Pt₅As₂ (C2/c)
functional: r²SCAN
real relative permittivity (n² − k²) at 633 nm: 0.31
imaginary part of the dielectric function at 633 nm: 24

SrHg2O2Cl2 (P21/c), N on O's site, site 4e at 0.33 0.08 1.0
functional: r²SCAN with HSE06 band edges
zero-phonon line energy E_ZPL for capture of a hole by the defect with charge -1: 1.79 eV
relaxation energy E_rel (hole capture, initial charge -1): 0.84 eV
mean phonon energy ħω for hole capture at q = -1: 23 meV
lower bound to the Huang-Rhys S factor for hole capture at a centre in charge state -1: 37.0
classical barrier for nonradiative hole capture in charge state -1: 0.27 eV
photoluminescence peak energy for radiative recombination of a valence-band hole with the defect in charge state -1: 0.95 eV

La₂Pd₁₁Ga₃Th₄O₁₀ (I4/mmm)
functional: r²SCAN
G: 46 GPa
Young modulus: 125 GPa

HfIrCoAl (F4̄3m)
functional: optB86b-vdW+SOC
average DOS within approximately ±0.2 eV of the Fermi level: 0.390 states/eV per atom
maximum site-projected spin moment: 0.913 Bohr magnetons
largest orbital moment magnitude on any atom: 0.023 Bohr magnetons

Fe₂PtAu₃Ir₂ (Pmmm), +1.6% biaxial strain parallel to (010), zero out-of-plane strain
functional: PBEsol
net magnetic moment μ: 1.06 μ_B/atom

Ba₂Mg₂As₂O (C2/m)
functional: r²SCAN
high-frequency dielectric constant ε∞: 7.05
ionic part of the relative permittivity: 14.7
refraction index: 2.65
birefringence Δn: 0.103
reflectance in the transparent region below the gap: 0.205
optical polarizability: 27.0 Å³ per formula unit

Hf₃SnO₈ (P2)
functional: r²SCAN
energy above the hull (EAH): 34 meV per atom
cohesive energy: 7.04 eV per atom
calculated density: 8.90 g/cc
formation energy with SOC: -3.280 eV per atom

CaCrO₃ (Pnma)
functional: r²SCAN+U
mean atomic volume: 10.5 Å³ per atom